## Yb4AmO(BO3)3 (space group Cm)
DFT (r2SCAN) results
states at the Fermi level: 0.90 per eV per atom

## HfVB3 (space group No. 63)
DFT (r2SCAN) results
unscreened plasma energy of free electrons: 3.37 eV
least unscreened plasma energy over polarisations: 3.17 eV
lowest plasmon: 22.93 eV
sunlight absorbed by an opaque piece: 44 %
daylight through a 10 nm film: 24 %
width of hyperbolic range: 0.00 eV

## rubidium aluminate (space group No. 227)
DFT (r2SCAN) results
mean Bader basin volume (Rb): 24.9 Å³
mean Bader basin volume (Al): 3.4 Å³
mean Bader basin volume (O): 18.2 Å³

## C5H4N4O (space group No. 15)
r2SCAN+rVV10 results
energy above hull: 406 meV/atom
cohesive energy: 4.92 eV/atom
density: 1.68 g/cm³

## SrCu2 (space group No. 191)
DFT (r2SCAN) results
formation energy: -0.03 eV per atom

## BaAu2Sn2 (space group I4/mmm)
DFT (r2SCAN) results
states at the Fermi level: 0.41 per eV per atom

## Rb2InAlSe4 (space group Fddd)
r2SCAN+rVV10 results
energy above hull: 72 meV/atom
cohesive energy: 3.52 eV/atom
density: 3.98 g/cm³

## Li5Mn6O16 (space group No. 155)
DFT (r2SCAN) results
net magnetic moment: 0.56 μB per atom

## CuTe5 (space group No. 63)
rev-vdW-DF2 results
volume: 29.1 Å³ per atom

## C12H16Br2N2Na2O7S2 (space group C2), holes
r2SCAN with spin–orbit coupling results
remark: The holes are so heavy that they may hop rather than move in bands, which the calculation assumes
Seebeck coefficient at 300 K (doping 1e+18 per cm³): 780 μV/K
Seebeck coefficient at 300 K (doping 1e+19 per cm³): 581 μV/K
Seebeck coefficient at 300 K (doping 1e+20 per cm³): 382 μV/K
Seebeck coefficient at 300 K (doping 1e+21 per cm³): 175 μV/K

## tetragonal tungsten silicide
HSE06 with spin–orbit coupling results
undoped conductivity over relaxation time (300 K): 140 ×10¹⁸ per Ω m s
undoped conductivity over relaxation time (600 K): 150 ×10¹⁸ per Ω m s
undoped conductivity over relaxation time (900 K): 150 ×10¹⁸ per Ω m s

## scandium (0001) coating on nickel disilicide (110)
r2SCAN+rVV10 results
spacing: 2.17 Å